First-principles data

formula & space group & method & remark & net magnetization [μB/atom] \\
\hline
RhScPr$_2$O$_6$ & P2$_1$/c, No. 14 & DFT-PBEsol & 4f moments left out & 0.00 \\
CoMnSb$_2$ & P$\bar{3}$m1, No. 164 & DFT-PBE & - & 1.02 \\
AuAgCa$_2$Sb$_2$ & Pmc2$_1$, No. 26 & DFT-r2SCAN & - & 0.00 \\
Rb$_2$TeO$_3$ & P$\bar{3}$, No. 147 & DFT-r2SCAN & - & 0.00 \\